First-principles data

TiFeAs in P4/nmm; r2SCAN; Q_LSP (−ε′/ε″) at 633 nm 0.13; opaque-surface solar absorptance α_sol 41 %; visible light transmittance of a 10 nm film 24 %; bandwidth of hyperbolic dispersion 0.00 eV; average imaginary part of the interband relative permittivity (800–2500 nm) 48